The (1 1 0) facet of Rb2HgO2 (space group I4/mmm) (top layer Rb2HgO2, then Rb2HgO2) was studied in r2SCAN, where its surface energy equals 0.19 J/m2.

The (1 0 1) facet of CaPdIn (space group Pnma) (top layer CaPd, then Ca) was studied in r2SCAN, where its surface energy equals 0.83 J/m2.